Within r2SCAN meta-GGA, trigonal AlHoO6Te [P-31c, #163] is found to have an electron effective mass in the ab plane of 0.53 m₀ and an electron effective mass along c of 0.72 m₀.
C17H22O5S [P1] was studied in r²SCAN+rVV10, where its m_e* (5° from [001]) equals 22 m₀.